DFT results

When Sc₂AgGa₃ (space group Fmmm, No. 69) is calculated with DFT-r2SCAN, the energy above hull is 12 meV/atom, the cohesive energy is 3.79 eV/atom, the states at Fermi level is 0.55 per eV per atom, the unenhanced Sommerfeld coefficient is 7.80 mJ/(mol K²) and the density is 6.23 g/cm³.

We ran DFT-r2SCAN on TaIr (space group P4/mmm, No. 123) and found that its energy above hull is 1 meV/atom, its cohesive energy is 8.19 eV/atom, its states at Fermi level is 0.68 per eV per atom, its unenhanced Sommerfeld coefficient is 3.20 mJ/(mol K²), its density is 19.58 g/cm³ and its formation energy with spin-orbit coupling is -0.654 eV/atom.

We ran DFT-r2SCAN on Fe₃Ni₄Rh (space group Pmma, No. 51) and found that its energy above hull is 62 meV/atom, its cohesive energy is 4.85 eV/atom, its states at Fermi level is 0.66 per eV per atom, its unenhanced Sommerfeld coefficient is 12.56 mJ/(mol K²) and its density is 9.09 g/cm³.

We ran DFT-r2SCAN on Sc₅NiGa₄ (space group P4/mmm, No. 123) and found that its energy above hull is 59 meV/atom, its cohesive energy is 4.22 eV/atom, its states at Fermi level is 0.43 per eV per atom, its unenhanced Sommerfeld coefficient is 10.1 mJ/(mol K²) and its density is 5.18 g/cm³.

When Na₂In₃Ge (space group Cm, No. 8) is calculated with DFT-r2SCAN, the energy above hull is 25 meV/atom, the cohesive energy is 2.41 eV/atom, the states at Fermi level is 0.26 per eV per atom, the unenhanced Sommerfeld coefficient is 3.60 mJ/(mol K²) and the density is 4.95 g/cm³.

When Cu₃GeSe₃S (space group Cm, No. 8) is calculated with DFT-r2SCAN, the energy above hull is 3 meV/atom, the cohesive energy is 3.60 eV/atom, the states at Fermi level is 0.55 per eV per atom, the unenhanced Sommerfeld coefficient is 10.40 mJ/(mol K²) and the density is 5.46 g/cm³.

We ran DFT-r2SCAN on Y₄AgS₂ (space group Cmcm, No. 63) and found that its energy above hull is 1 meV/atom, its cohesive energy is 5.02 eV/atom, its states at Fermi level is 0.47 per eV per atom, its unenhanced Sommerfeld coefficient is 7.77 mJ/(mol K²) and its density is 5.12 g/cm³.

When Sc₅Pd₄Ag (space group P4/mmm, No. 123) is calculated with DFT-r2SCAN, the energy above hull is 1 meV/atom, the cohesive energy is 4.72 eV/atom, the states at Fermi level is 0.67 per eV per atom, the unenhanced Sommerfeld coefficient is 15.9 mJ/(mol K²) and the density is 6.90 g/cm³.